DFT-r2SCAN run on LaTiN2 (P4/nmm) finished: cell volume V = 114.9 Å³, number of atoms in the cell = 8
HISS run on Ca4Fe (Pm-3m) finished: cell volume V = 192.8 Å³, number of atoms in the cell = 5